Computed values

Within BLYP, ZrTiPt (P4/nmm, no. 129) is found to have a unit cell volume (Z = 2) of 113.8 Å³.

Hf₄Fe₃Cu (P4/mmm, no. 123) was studied in r²SCAN, where its unit cell volume (Z = 1) equals 127.0 Å³ and its volume per atom equals 15.88 Å³.

Within r²SCAN, Sc₂VMoGa₂ (P4̄m2, no. 115) is found to have a unit cell volume (6 atoms) of 105.8 Å³.

K2ZnSi4 (P-4m2) was studied in HSE06, where its unit cell volume equals 263.7 Å³ and its number of formula units Z equals 1.

Within r²SCAN, Na₂SeO₄ (Fddd, no. 70) is found to have a volume of the unit cell (Z = 8) of 771.1 Å³.

Within PBEsol, GaAl₂P₂As (P3m1, no. 156) is found to have a conventional cell volume (6 atoms) of 126.9 Å³ and a volume per atom of 21.15 Å³.

Within LDA, ordered Cd₀.₆Hg₀.₄Te (Imm2, no. 44) is found to have a volume of the unit cell of 668.2 Å³ and a number of atoms in the cell of 20.

Ta₂AlC MAX phase (P6₃/mmc, no. 194) was studied in HSE06+D3, where its cell volume equals 109.8 Å³ and its number of formula units Z equals 2.

Ti3Sb (Pm-3n) was studied in PBEsol, where its unit cell volume (Z = 2) equals 136.4 Å³.

Within MACE-MPA-0 (machine-learned potential), Cs2AuBiBr6 (P4/mmm) is found to have a conventional cell volume (Z = 1) of 399.1 Å³.

V₂MoAl (P4₂/mmc, no. 131) was studied in r²SCAN, where its conventional cell volume (8 atoms) equals 113.6 Å³ and its volume per atom equals 14.20 Å³.

Within r²SCAN, Ni₂BH (I4/mcm, no. 140) is found to have a conventional cell volume of 112.5 Å³ and a number of formula units Z of 4.